Calculated properties

We ran r2SCAN on C14 W2Co3Si and found that its mean Co spin moment together with the spin it induces in its surroundings is 0.26 μB.
We ran r2SCAN on Ba2ScIrO6 (space group Fm-3m, #225) and found that its mean Ir spin moment together with the spin it induces in its surroundings is 1.98 μB.
When Mo3Mn (space group Pm-3n) is calculated with r2SCAN, the mean Mn spin moment together with the spin it induces in its surroundings is 2.84 μB.
We ran r2SCAN+rVV10 on CdMnIn4S8 (space group P-4, #81) and found that its mean Mn spin moment together with the spin it induces in its surroundings is 5 μB.
We ran r2SCAN+U on FrCrMo2O8 (space group P-3m1, #164) and found that its mean Cr spin moment together with the spin it induces in its surroundings is 3 μB.
We ran r2SCAN on NbVNi (space group Imma) and found that its mean V spin moment together with the spin it induces in its surroundings is 0.81 μB.
When NaNiZr2F11 (space group C2/m) is calculated with r2SCAN+U, the mean Ni spin moment together with the spin it induces in its surroundings is 2 μB.
We ran r2SCAN+U on MnIn2CrO6 (space group P1, #1) and found that its mean Mn spin moment together with the spin it induces in its surroundings is 4 μB and its mean Cr spin moment together with the spin it induces in its surroundings is 3 μB.
When Na3Cr3SnSe8 (space group R-3m, #166) is calculated with r2SCAN, the mean Cr spin moment together with the spin it induces in its surroundings is 3 μB.